Calculated properties

LiPdF4 [P21/c] was studied in DFT (r2SCAN), where its energy above the ground-state hull equals 15 meV/atom, its cohesive energy equals 3.59 eV atom⁻¹ and its mass density equals 4.52 g/cm3.